Calculated properties

crystal	space group	functional	remark	energy of Mn²⁺'s emission from r2SCAN+U [eV]
LiMgO4V	Cmcm, no. 63	r2SCAN+U, scaled to measurement	relaxed in a mixed state, so perhaps too high	1.84